Calculated properties

When Cu3ZrTeI5 [Cm, No. 8] is calculated with r2SCAN+rVV10, the volume of the unit cell (Z = 2) is 623.0 Å³.
When BaGeAs2O8 [C2/m, No. 12] is calculated with LAK, the volume of the unit cell (Z = 2) is 343.7 Å³.
We ran DFT (PBEsol) on ordered Sn0.75Ge0.25Te0.25Se0.75 [Cm, No. 8] and found that its volume of the unit cell is 429.1 Å³, its number of atoms in the cell is 16 and its volume per atom is 26.82 Å³.
We ran DFT (PBEsol) on MgTi2B6 [C2/m, No. 12] and found that its volume of the unit cell is 312.8 Å³ and its number of formula units Z is 4.
We ran r2SCAN meta-GGA on NaLiCaPd2 [Pnma, No. 62] and found that its volume of the unit cell is 410.0 Å³ and its number of atoms in the cell is 20.
When RuP4 [P21/c] is calculated with r2SCAN meta-GGA, the volume of the unit cell (20 atoms) is 314.4 Å³.
When NbMo8 [I4/mmm, No. 139] is calculated with DFT (PBEsol), the volume of the unit cell (18 atoms) is 279.7 Å³.
When BaBi2 [Fd-3m, No. 227] is calculated with BEEF-vdW, the volume of the unit cell (Z = 8) is 912.7 Å³ and the volume per atom is 38.03 Å³.
We ran r2SCAN meta-GGA on Ba2SrNb5O15 [P4/mbm, No. 127] and found that its volume of the unit cell is 629.3 Å³, its number of formula units Z is 2 and its volume per atom is 13.68 Å³.
When FePt [R-3m] is calculated with PET-OMat-S (machine-learned potential), the volume of the unit cell (hexagonal axes, Z = 3) is 84.39 Å³.
When CeRu2P2 [I4/mmm, No. 139] is calculated with r2SCAN meta-GGA, the volume of the unit cell is 161.5 Å³ and the number of atoms in the cell is 10.
When CaZr2WO8 [I-42m, No. 121] is calculated with r2SCAN meta-GGA, the volume of the unit cell (24 atoms) is 289.0 Å³.